{"formula": "La₂O₇Zr₂", "sg": "C2/m", "xc": "r²SCAN", "volume of the unit cell (22 atoms) [Å³]": 400.6, "volume per atom [Å³]": 18.21}
{"formula": "Ag₃ScTe₅Zr", "sg": "Pnma", "xc": "r2SCAN+rVV10", "volume of the unit cell [Å³]": 1047, "number of formula units Z": 4, "volume per atom [Å³]": 26.17}
{"formula": "Zn2AgF5", "sg": "Cmcm", "xc": "HSE06", "volume of the unit cell (32 atoms) [Å³]": 428.0}
{"formula": "BLi₂Ni₂", "sg": "Pbam", "xc": "r²SCAN", "volume of the unit cell [Å³]": 109.2, "number of formula units Z": 2}
{"formula": "Heusler MnRh2Ge", "sg": "Fm-3m", "xc": "CHGNet 0.3.0 (machine-learned potential)", "volume of the unit cell (Z = 4) [Å³]": 226.1}
{"formula": "Ba₂CoIO₃", "sg": "Pmc2₁", "xc": "r2SCAN+U+rVV10", "volume of the unit cell [Å³]": 304.2, "number of formula units Z": 2, "volume per atom [Å³]": 21.73}
{"formula": "Fe₅Si₄Ti", "sg": "C2/m", "xc": "r²SCAN", "volume of the unit cell [Å³]": 211.6, "number of formula units Z": 2, "volume per atom [Å³]": 10.58}
{"formula": "AlInP₂Sn₄", "sg": "P6̄m2", "xc": "PBEsol", "volume of the unit cell [Å³]": 187.1, "number of atoms in the cell": 8, "volume per atom [Å³]": 23.38}
{"formula": "α-Bi2O3", "sg": "P21/c", "xc": "r²SCAN", "volume of the unit cell [Å³]": 334.0, "number of formula units Z": 4}
{"formula": "Ni2GeSi", "sg": "Pmc21", "xc": "MACE-MPA-0 (machine-learned potential)", "volume of the unit cell [Å³]": 102.9, "number of atoms in the cell": 8, "volume per atom [Å³]": 12.87}
{"formula": "LaY2ScIn4", "sg": "R-3m", "xc": "r²SCAN", "volume of the unit cell (hexagonal axes) [Å³]": 641.4, "number of formula units Z": 3, "volume per atom [Å³]": 26.72}
{"formula": "Ca₂NiRh₃", "sg": "R3̄m", "xc": "PBEsol", "volume of the unit cell (hexagonal axes) [Å³]": 298.2, "number of formula units Z": 3}
{"formula": "CoWP2", "sg": "P63/mmc", "xc": "r²SCAN", "volume of the unit cell (Z = 2) [Å³]": 104.5}
{"formula": "B2 CuTi", "xc": "PET-OMAD-S (machine-learned potential)", "volume of the unit cell (Z = 1) [Å³]": 27.98}
{"formula": "CaHo₂Zn₃", "sg": "P4/mmm", "xc": "r²SCAN", "volume of the unit cell [Å³]": 135.8, "number of atoms in the cell": 6}
{"formula": "Se₃Te₃VZr₂", "sg": "P3m1", "xc": "PBE+D3(BJ)", "volume of the unit cell [Å³]": 220.7, "number of formula units Z": 1}